DFT results

orthorhombic InS5ScSr2 [Cmc21]
functional: DFT (r2SCAN)
shear modulus G: 27.3 GPa
Young's modulus: 68.3 GPa
negative ratio of transverse to axial strain: 0.25
mass density: 3.85 g/cm³
B: 45.0 GPa
A^U: 0.48

cubic FeMn2Si [F-43m]
functional: DFT (r2SCAN)
shear modulus G: 100 GPa
Young's modulus: 241 GPa

SrBi2Nb2O9 [Cmc21]
functional: DFT (r2SCAN)
shear modulus G: 54.6 GPa
Young's modulus: 131 GPa
negative ratio of transverse to axial strain: 0.20
mass density: 7.13 g/cm³
B: 71.0 GPa
A^U: 0.29
experiment: density = 7.293 g/cm³ (orthorhombic Aurivillius, ceramic, X-ray density, XRD Rietveld refinement)

tetragonal Hf5Pd3 [P4/mmm]
functional: DFT (r2SCAN)
shear modulus G: 51.1 GPa
Young's modulus: 137 GPa
negative ratio of transverse to axial strain: 0.34
mass density: 13.2 g/cm³
B: 141 GPa
A^U: 0.39

tetragonal La2Th3 [I4/mmm]
functional: r2SCAN+rVV10
shear modulus G: 27.4 GPa
Young's modulus: 67 GPa

tetragonal Mn2NbSb [I4/mmm]
functional: DFT (r2SCAN)
shear modulus G: 36 GPa
Young's modulus: 95 GPa

tetragonal HgLi2SiTe4 [I-42m]
functional: r2SCAN+rVV10
shear modulus G: 12 GPa
Young's modulus: 32 GPa

monoclinic Mo2Pt5Rh2 [C2/m]
functional: DFT (r2SCAN)
shear modulus G: 129 GPa
Young's modulus: 337 GPa
negative ratio of transverse to axial strain: 0.30
mass density: 17.1 g/cm³
B: 286 GPa
A^U: 0.49

MgMoB4 [P6/mmm]
functional: DFT (r2SCAN)
shear modulus G: 191 GPa
Young's modulus: 441 GPa
negative ratio of transverse to axial strain: 0.16
mass density: 5.00 g/cm³
B: 209 GPa
A^U: 0.57

orthorhombic Ba4MnO8Ru [Cmmm]
functional: r2SCAN+U
shear modulus G: 33.9 GPa
Young's modulus: 92.0 GPa
negative ratio of transverse to axial strain: 0.36
mass density: 6.40 g/cm³
B: 106 GPa
A^U: 4.2

tetragonal FeLaO4 [I41/amd]
functional: r2SCAN+U
shear modulus G: 28.2 GPa
Young's modulus: 77.6 GPa
negative ratio of transverse to axial strain: 0.38
mass density: 4.76 g/cm³
B: 97.6 GPa
A^U: 9.0

cubic Ga4Ni3 [Ia-3d]
functional: DFT (r2SCAN)
shear modulus G: 71.2 GPa
Young's modulus: 185 GPa
negative ratio of transverse to axial strain: 0.30
mass density: 8.29 g/cm³
B: 155 GPa
A^U: 0.08

tetragonal InScZr2 [I4/mmm]
functional: DFT (r2SCAN)
shear modulus G: 46 GPa
Young's modulus: 117 GPa

Ti6PdSb2 [P-62m]
functional: DFT (r2SCAN)
shear modulus G: 63.7 GPa
Young's modulus: 164 GPa
negative ratio of transverse to axial strain: 0.29
mass density: 6.52 g/cm³
B: 129 GPa
A^U: 0.20

monoclinic As2O12S3 [P21/c]
functional: r2SCAN+rVV10
shear modulus G: 9.7 GPa
Young's modulus: 25.7 GPa
negative ratio of transverse to axial strain: 0.32
mass density: 3.14 g/cm³
B: 20.3 GPa
A^U: 4.6

orthorhombic BrCu2I2Rb [Imm2]
functional: r2SCAN+rVV10
shear modulus G: 8 GPa
Young's modulus: 23 GPa

hexagonal CaIn2LaPt4 [P-6m2]
functional: DFT (r2SCAN)
shear modulus G: 35.3 GPa
Young's modulus: 95.0 GPa
negative ratio of transverse to axial strain: 0.35
mass density: 11.7 g/cm³
B: 99.6 GPa
A^U: 0.18

orthorhombic Cu2RhSr2 [Immm]
functional: DFT (r2SCAN)
shear modulus G: 23 GPa
Young's modulus: 62 GPa

rhombohedral Mg3NiO4 [R-3m]
functional: DFT (r2SCAN)
shear modulus G: 126 GPa
Young's modulus: 307 GPa

monoclinic As4Ca3Cu3O16 [P21/c]
functional: DFT (r2SCAN)
shear modulus G: 37.2 GPa
Young's modulus: 93.4 GPa
negative ratio of transverse to axial strain: 0.26
mass density: 4.19 g/cm³
B: 61.5 GPa
A^U: 0.41

triclinic Co3Fe8O16Zn [P1]
functional: DFT (r2SCAN)
shear modulus G: 68 GPa
Young's modulus: 184 GPa

cubic FeGaMnTi [F-43m]
functional: DFT (r2SCAN)
shear modulus G: 60.8 GPa
Young's modulus: 154 GPa
negative ratio of transverse to axial strain: 0.27
mass density: 6.93 g/cm³
B: 112 GPa
A^U: 1.9

monoclinic C14H15ClO2 [P21]
functional: r2SCAN+rVV10
shear modulus G: 4.7 GPa
Young's modulus: 12.2 GPa
negative ratio of transverse to axial strain: 0.29
mass density: 1.43 g/cm³
B: 9.4 GPa
A^U: 0.53

GaS [Pnnm]
functional: DFT (r2SCAN)
shear modulus G: 20 GPa
Young's modulus: 50 GPa

tetragonal In2Sc9Zr [P4/mmm]
functional: DFT (r2SCAN)
shear modulus G: 36.1 GPa
Young's modulus: 91.2 GPa
negative ratio of transverse to axial strain: 0.26
mass density: 4.26 g/cm³
B: 64.1 GPa
A^U: 1.4

CoAsP [P21]
functional: DFT (r2SCAN)
shear modulus G: 119 GPa
Young's modulus: 285 GPa
negative ratio of transverse to axial strain: 0.20
mass density: 6.46 g/cm³
B: 156 GPa
A^U: 0.69

rhombohedral Mn2O12P3 [R-3]
functional: r2SCAN+U
shear modulus G: 48 GPa

cubic BaInNbO6Sr [F-43m]
functional: DFT (r2SCAN)
shear modulus G: 82 GPa
Young's modulus: 211 GPa

cubic CaO12Sr4Ta3 [Im-3m]
functional: DFT (r2SCAN)
shear modulus G: 83.3 GPa
Young's modulus: 213 GPa
negative ratio of transverse to axial strain: 0.28
mass density: 6.82 g/cm³
B: 162 GPa
A^U: 0.59

monoclinic CKO3Tl [C2/m]
functional: r2SCAN+rVV10
shear modulus G: 8 GPa
Young's modulus: 22 GPa

monoclinic Cl5CsHg2 [P21/m]
functional: r2SCAN+rVV10
shear modulus G: 7 GPa
Young's modulus: 19 GPa

triclinic Bi3F10I5Sb2 [P-1]
functional: r2SCAN+D4
shear modulus G: 10 GPa
Young's modulus: 24 GPa